Calculated properties

At the DFT-HSE06 level, monoclinic TiLi2O3 shows a magnetic moment per atom of 0.00 Bohr magnetons per atom.
According to DFT-r2SCAN, AgTeO3 in P21/m has a theoretical density of 6.81 g/cm^3, a ΔE vs. competing phases of -7 meV/atom and a cohesive energy per atom of 3.53 eV atom⁻¹.